Compound & Symmetry & Method & Result \\
\hline
CuScTi2N4 & P-3m1 & HSE06 & calculated Eg^dir 2.07 eV \\
Nb4SnC2Te & P-6m2, #187 & r2SCAN & formation energy from the elements -0.46 eV atom⁻¹ \\
Ca2BiAs & P4/mmm, #123 & r2SCAN & unit cell dimension a 3.586 Å; lattice constant c 8.425 Å \\
CsRb2TlCl4 & I4/mmm, #139 & PET-OMat-S+D3(BJ) (machine-learned potential) & V/N 36.7 Å³ per atom \\